DFT results

When CuSnBiTe (R3m) is calculated with HSE06, the unit cell volume (hexagonal axes) is 380.2 Å³, the number of atoms in the cell is 12 and the volume per atom is 31.68 Å³.
When Al2Te2Se (Imm2) is calculated with r2SCAN, the unit cell volume (10 atoms) is 306.4 Å³.
When ullmannite-type PdSbS is calculated with r2SCAN, the unit cell volume is 243.5 Å³ and the number of atoms in the cell is 12.
When SrPdCuAsSb (P4/nmm) is calculated with r²SCAN+SOC, the unit cell volume (Z = 2) is 210.5 Å³.
When GaB4As5 (Cm) is calculated with PET-MAD-S 1.6 (machine-learned potential), the unit cell volume (Z = 2) is 304.3 Å³.
We ran r2SCAN on SmTlSe2 (R-3m) and found that its unit cell volume (hexagonal axes) is 364.8 Å³ and its number of formula units Z is 3.
When W3O7F (Cmmm) is calculated with r²SCAN+U, the unit cell volume is 257.8 Å³ and the number of formula units Z is 2.
When monoclinic gallium sesquisulfide is calculated with WC, the unit cell volume (Z = 4) is 430.0 Å³.
When Co3Ag3Ga2 (Pmmm) is calculated with MACE-MPA-0 (machine-learned potential), the unit cell volume is 117.8 Å³ and the number of atoms in the cell is 8.
When BaPd2Si2 (I4/mmm) is calculated with r2SCAN, the unit cell volume (Z = 2) is 216.8 Å³ and the volume per atom is 21.68 Å³.
When In2GaAs2Sb (I-4m2) is calculated with MACE-MPA-0 (machine-learned potential), the unit cell volume (Z = 2) is 357.6 Å³ and the volume per atom is 29.80 Å³.
When In2Ge2Te5 (R-3m) is calculated with r²SCAN+rVV10, the unit cell volume (hexagonal axes) is 864.0 Å³, the number of atoms in the cell is 27 and the volume per atom is 32.00 Å³.
We ran r²SCAN+U on MgMnP2O7 (P-1) and found that its unit cell volume is 251.9 Å³ and its number of atoms in the cell is 22.
When rocksalt germanium monoselenide is calculated with PBEsol, the unit cell volume (8 atoms) is 171.7 Å³ and the volume per atom is 21.46 Å³.
We ran r²SCAN+SOC on La2NiZn (R3m) and found that its unit cell volume (hexagonal axes) is 310.0 Å³ and its number of formula units Z is 3.
When Li2Mn3CrO8 (C2/m) is calculated with r2SCAN, the unit cell volume (Z = 2) is 276.1 Å³ and the volume per atom is 9.860 Å³.
We ran r2SCAN on InAl5SbAs5 (P3m1) and found that its unit cell volume (Z = 1) is 297.6 Å³.
When divanadium carbide (Fd-3m) is calculated with PET-OMat-S (machine-learned potential), the unit cell volume is 536.1 Å³ and the number of atoms in the cell is 48.
When magnesium indium sulfide (P-42m) is calculated with PBEsol+D3(BJ), the unit cell volume is 166.0 Å³, the number of atoms in the cell is 7 and the volume per atom is 23.72 Å³.
We ran MACE-MPA-0 (machine-learned potential) on Ba3Lu4O9 (R3) and found that its unit cell volume (hexagonal axes, Z = 3) is 787.7 Å³.
When Pb3HfTi2O9 (Pmm2) is calculated with r2SCAN, the unit cell volume is 201.1 Å³, the number of atoms in the cell is 15 and the volume per atom is 13.41 Å³.
We ran r2SCAN on L12 Pt3Sn (Pm-3m) and found that its unit cell volume is 65.42 Å³ and its number of atoms in the cell is 4.
When rocksalt scandium arsenide (Fm-3m) is calculated with PBEsol, the unit cell volume is 158.9 Å³ and the number of formula units Z is 4.
When C49 titanium disilicide is calculated with PET-OMAD-S (machine-learned potential), the unit cell volume (12 atoms) is 167.0 Å³.
When ScAu2Al (Fm-3m) is calculated with LDA, the unit cell volume (Z = 4) is 269.2 Å³ and the volume per atom is 16.82 Å³.
When zirconium diselenide (P21/c) is calculated with PBEsol, the unit cell volume (Z = 4) is 272.3 Å³ and the volume per atom is 22.69 Å³.
When La2ReO5N (Pc) is calculated with r2SCAN, the unit cell volume (Z = 2) is 272.9 Å³ and the volume per atom is 15.16 Å³.
We ran r2SCAN on LuZrIrZn (P4/nmm) and found that its unit cell volume (Z = 2) is 152.5 Å³.
When Ba2Mg(BO3)2 (R-3m) is calculated with r²SCAN+rVV10, the unit cell volume (hexagonal axes) is 404.6 Å³, the number of atoms in the cell is 33 and the volume per atom is 12.26 Å³.
When Ga8P2As4BiSb (I-42m) is calculated with r2SCAN, the unit cell volume (Z = 2) is 762.0 Å³ and the volume per atom is 23.81 Å³.
We ran MACE-MPA-0 (machine-learned potential) on Ge5Si7 (P3m1) and found that its unit cell volume (12 atoms) is 258.5 Å³.
When InTiO (P-6m2) is calculated with r2SCAN, the unit cell volume (3 atoms) is 51.57 Å³.